{"formula": "KV2O4(SeO3)", "sg": "Pnma", "xc": "r²SCAN+U", "formation energy relative to the convex hull [meV/atom]": 0.0, "volumetric mass density [g cm⁻³]": 3.22}
{"formula": "K2NaOBr", "sg": "P4/mmm", "xc": "GAM", "heat of formation [eV/atom]": -1.25}
{"formula": "amorphous Ga0.13Ge0.36Te0.408Se0.102", "xc": "r²SCAN+D3", "remark": "a learned potential made the glass", "energy of formation [eV/atom]": -0.078}
{"formula": "Y6In2ON", "sg": "Fm-3m", "xc": "r²SCAN", "⟨V_Bader⟩(Y) [Å³]": 17.7, "⟨V_Bader⟩(In) [Å³]": 42.4, "⟨V_Bader⟩(O) [Å³]": 13.4, "⟨V_Bader⟩(N) [Å³]": 15.4}
{"formula": "eta-Mn3N2", "sg": "I4/mmm", "xc": "r²SCAN", "volumetric mass density [g cm⁻³]": 6.05, "decomposition energy ΔE_d (compound minus competing phases) [meV/atom]": -57, "cohesion energy [eV/atom]": 4.44, "DOS at the Fermi level [per eV per atom]": 0.28}
{"formula": "C30H34", "sg": "P-1", "xc": "r²SCAN+rVV10", "minimum C–H interatomic distance [angstrom]": 1.08, "NN C–C separation [angstrom]": 1.37}
{"formula": "AuInTe2", "sg": "I-42m", "xc": "r²SCAN+rVV10", "phonon contribution to the Helmholtz free energy (T = 50 K) [meV/atom]": 16, "phonon contribution to the Helmholtz free energy (T = 100 K) [meV/atom]": 7, "phonon contribution to the Helmholtz free energy (T = 200 K) [meV/atom]": -27, "phonon contribution to the Helmholtz free energy (T = 298 K) [meV/atom]": -72, "phonon contribution to the Helmholtz free energy (T = 600 K) [meV/atom]": -256, "phonon contribution to the Helmholtz free energy (T = 1000 K) [meV/atom]": -559}
{"formula": "Zr4MoC5", "sg": "R-3m", "xc": "r²SCAN", "atomic volume [A^3/atom]": 12.4}
{"formula": "Cs3Ac3ThSe8", "sg": "R-3m", "xc": "r²SCAN+rVV10", "298 K rms displacement ⟨u_c²⟩^(1/2) of selenium atoms [angstrom]": 0.119, "rms displacement of Se perpendicular to c at 298 K [angstrom]": 0.111}
{"formula": "Ba2IrGa2", "sg": "R-3m", "xc": "r²SCAN+rVV10", "computed band-gap energy [eV]": 0.00}
{"formula": "Na3H2At", "sg": "I4/mmm", "case": "-1% biaxial strain in the (001) plane", "xc": "GGA-PBEsol", "static k value": 9.7}
{"formula": "C15 TiCr2", "xc": "r²SCAN", "remark": "metallic, and in good metals electrons carry most of the heat", "electronic thermal conductivity κ_e at room temperature estimated using the Wiedemann-Franz law [W/m-K]": 52, "K/G": 2.67, "longitudinal wave velocity [km/s]": 7.08, "transverse acoustic velocity [km/s]": 3.54, "Debye sound velocity v_D [km/s]": 3.97, "characteristic Debye temperature Θ [K]": 500, "minimum lattice thermal conductivity [W/m-K]": 1.4}
{"formula": "CuAlF6", "sg": "R-3", "case": "at T = 600 K", "xc": "r²SCAN", "median MFP of heat-carrying phonons [nm]": 13, "median heat-carrier speed [km/s]": 3.7, "median heat-carrier lifetime [ps]": 3.2}
{"formula": "PuZn2", "sg": "Fd-3m", "xc": "r²SCAN", "σ_abs/V for a small spherical nanoparticle in water at λ = 400–700 nm [μm²/μm³]": 16, "σ_abs/V for a small spherical nanoparticle in water at λ = 700–1350 nm [μm²/μm³]": 3.0}
{"formula": "FeAu", "sg": "P4/mmm", "xc": "r²SCAN", "mean force-constant self-term for Fe [N/m]": 91, "mean force-constant self-term for Au [N/m]": 133}
{"formula": "Na3POS3", "sg": "Cmc21", "case": "p-type transport", "xc": "HSE06 + SOC", "remark": "The holes are so heavy that they may hop rather than move in bands, which the calculation assumes", "Seebeck coefficient S at T = 900 K and doping concentration 1e+18 cm⁻³ [μV K⁻¹]": 819, "Seebeck coefficient S at T = 900 K and doping concentration 1e+19 cm⁻³ [μV K⁻¹]": 620, "Seebeck coefficient S at T = 900 K and doping concentration 1e+20 cm⁻³ [μV K⁻¹]": 422, "Seebeck coefficient S at T = 900 K and doping concentration 1e+21 cm⁻³ [μV K⁻¹]": 224}